Calculated properties

r²SCAN predicts that Ga₂AuMg₈ in C2/m, no. 12 has an absorptive part of the interband relative permittivity at 3 eV of 9.5 and an absorptive part of the interband relative permittivity at 5 eV of 1.8. r²SCAN0 gives CoB in Pnma an enthalpy of formation of 0.08 eV/atom. r²SCAN+rVV10 gives RbHIBr in Pm a volume of 36.6 Å3/atom. r²SCAN+rVV10 gives LiCl(100)/GeS(100) a work of separation W_sep of 0.25 J m-2, a shortest interatomic distance across the interface of 3.43 Å and an interfacial dipole shift of 0.11 eV. HSE06 + spin-orbit coupling predicts that YMoB4 in Pbam has an intrinsic Seebeck coefficient along the c axis at room temperature of 416 uV/K, an intrinsic Seebeck coefficient along the c axis at 600 K of 240 uV/K and an intrinsic Seebeck coefficient along the c axis at 900 K of 161 uV/K. r²SCAN+rVV10 predicts that 1T-TiTe2 in P-3m1 has a vibrational Helmholtz free energy at 50 K of 24 meV/atom, a vibrational Helmholtz free energy at 100 K of 19 meV/atom, a vibrational Helmholtz free energy at 200 K of -5 meV/atom, a vibrational Helmholtz free energy at 298 K of -40 meV/atom, a vibrational Helmholtz free energy at 600 K of -191 meV/atom and a vibrational Helmholtz free energy at 1000 K of -452 meV/atom. r²SCAN+rVV10 gives NpY₃Tl₄S₈ in R3̄m, no. 166 a volume of 26.1 Å3/atom. r²SCAN predicts that AlInMgS₄ in I4̄, no. 82 has a C11 of 54.4 GPa, a C12 of 26.3 GPa, a C13 of 34.2 GPa, a C33 of 52.0 GPa, a C44 of 30.7 GPa and a C66 of 25.1 GPa. r²SCAN+rVV10 predicts that CoCs₅O₂Te in P4/mmm, no. 123 has a Co spin moment magnitude (with SOC) of 1.70 μB and an O spin moment magnitude (with SOC) of 0.16 μB. r²SCAN predicts that Zn₃MgSr₃ in Cmcm, no. 63 has a bulk modulus B_0 of 28 GPa. GGA-PBEsol predicts that AlZnAsS in R3m, no. 160 has a lowest zone-center optical phonon frequency (negative if imaginary) of 68.76 cm-1. HSE06 + spin-orbit coupling predicts that electrons as charge carriers in In₂Ba₃O₅Te in P4/mmm, no. 123 has a (PF/τ)_max (300 K) of 1.9 ×10¹⁰ W/(m K² s), a (PF/τ)_max (600 K) of 5.3 ×10¹⁰ W/(m K² s) and a (PF/τ)_max (900 K) of 9.5 ×10¹⁰ W/(m K² s). r²SCAN gives Sc₄SiPTe₂ in P2/m, no. 10 an absorptive part of the interband relative permittivity at 0.5 eV of 1.2, an absorptive part of the interband relative permittivity at 0.75 eV of 2.6, an absorptive part of the interband relative permittivity at 1 eV of 5.1, an absorptive part of the interband relative permittivity at 1.25 eV of 9.5, an absorptive part of the interband relative permittivity at 1.5 eV of 12 and an absorptive part of the interband relative permittivity at 2 eV of 12. r²SCAN+rVV10 predicts that Ca₂GeO₄ in Fd3̄m, no. 227 has a computed energy band gap of 2.95 eV. r²SCAN predicts that Ga₂ZnIr in Cmcm, no. 63 has an average QTAIM atomic volume of Ir of 20.2 Å^3, an average QTAIM atomic volume of Zn of 12.6 Å^3 and an average QTAIM atomic volume of Ga of 13.8 Å^3. r²SCAN shifted to the HSE06 gap predicts that Cu₃RbS₂ in C2/m, no. 12 has a n_∞ of 2.60, a high-frequency relative permittivity of 6.74, a 589 nm refractive index of 2.95, an optical anisotropy Δn in the long-wavelength limit of 0.192, a birefringence at a wavelength of 589 nm of 0.379 and a threshold energy for direct absorption of 1 per micrometer of 1.67 eV. r²SCAN predicts that Dy2TeSe2 in Immm has an aa component of the lattice thermal conductivity tensor at room temperature (BTE with r2SCAN force constants) of 4.35 W/(m·K), a κ_lat,b (300 K, BTE, r2SCAN) of 4.17 W/(m·K), a c-axis lattice thermal conductivity at room temperature from the Boltzmann transport equation with r2SCAN of 2.42 W/(m·K), a phonon mean free path at 50% cumulative lattice thermal conductivity at room temperature (BTE, r2SCAN) of 24.4 nm, a Tr(κ_L)/3 of the isotopically pure material at room temperature (BTE, r2SCAN functional) of 3.69 W/(m·K) and a four-phonon contribution to the total scattering rate of heat-carrying phonons at room temperature (r2SCAN) of 22.3 %. r²SCAN predicts that La3PdSn3 in C2/m has a plasma frequency of 1.46 eV, a √⟨v_F²⟩ of 1.92 ×10⁵ m/s, a ρ·λ of 52.9 ×10⁻¹⁶ Ω m², a lowest Drude plasma frequency of 1.13 eV, a maximum plasma frequency of 1.74 eV and a resistivity × MFP along the best axis of 36.7 ×10⁻¹⁶ Ω m². r²SCAN + spin-orbit coupling predicts that p-type conduction in PtLa₂BaO₅ in P4/mbm, no. 127 has a thermopower S with 1e+18 carriers/cm³ at room temperature of 664 uV/K, a thermopower S with 1e+19 carriers/cm³ at room temperature of 466 uV/K, a thermopower S with 1e+20 carriers/cm³ at room temperature of 275 uV/K and a thermopower S with 1e+21 carriers/cm³ at room temperature of 120 uV/K. r²SCAN predicts that Cr₂Mo₂V₃ in C2/m, no. 12 has an average partial charge on vanadium by Bader partitioning of 0.41 e, an average partial charge on molybdenum by Bader partitioning of -0.41 e and an average partial charge on chromium by Bader partitioning of -0.20 e. r²SCAN predicts that Au₂SrF₈ in I4̄, no. 82 has a r2SCAN E_g w/o SOC of 3.04 eV. r²SCAN+rVV10 predicts that UAuNaTe₃ in Cmcm, no. 63 has an effective electron mass in the c direction of 1.4 m0, an electron effective mass along [100] of 1.7 m0 and an electron effective mass along [010] of 5.1 m0. r²SCAN gives Ag₂CoLa₆N in P2₁/c, no. 14 a computed energy band gap of 0.00 eV. BEEF-vdW gives Ga₂Au₂Pt₃ in R3̄m, no. 166 a volume of 17.4 Å3/atom. GGA-PBEsol predicts that ordered In₀.₇₅Al₀.₂₅P₀.₇₅Sb₀.₂₅ in Cm, no. 8 has a volume of 26.0 Å3/atom. r²SCAN+rVV10 gives Ru(101̄0)/GaP(100) (remark: this method failed a lab check: work of separation) a work of separation W_sep of 3.43 J m-2. r²SCAN+rVV10 predicts that ordered Mg₀.₂₅Cd₀.₂₅Zn₀.₅Te in I4̄2m, no. 121 (300 K) has a frequency at 50% cumulative lattice thermal conductivity for 100 nm grains of 38 cm-1 and a frequency at 90% cumulative lattice thermal conductivity for 100 nm grains of 91 cm-1. r²SCAN+rVV10 predicts that RuTl₂BrCl₅ in Fmm2, no. 42 has an in-plane electron effective mass of 5.7 m0, an electron effective mass for density of states calculations of 8.1 m0, a CB effective density of states at room temperature of 5.8e+20 cm⁻³, a separation between the lowest conduction band and the next one of the same spin of 0.00 eV, a hole effective mass m_p* of 5.1 m0 and a m_h* (∥ layers) of 5.7 m0. HSE gives C₂₈H₂₂N₂Nd₂O₁₈ in P1̄, no. 2 (remark: 4f levels left out) a computed E_g^dir of 4.13 eV. r²SCAN gives Zr₃DyN₂ in Pmma, no. 51 (remark: 4f moments left out; the magnetic order is undecided) a net magnetic moment μ of 0.04 μB/atom. r²SCAN predicts that PdCo₃Sb₁₂ in R3̄, no. 148 has a Co-3d N(E_F) per eV per Co atom of 0.53, a Pd-4d N(E_F) per eV per Pd atom of 0.26, a Sb-5s N(E_F) per eV per Sb atom of 0.054 and a Sb-5p N(E_F) per eV per Sb atom of 0.14. r²SCAN+rVV10 gives Ca2Sn2AsP in P4mm a computed energy band gap of 0.00 eV.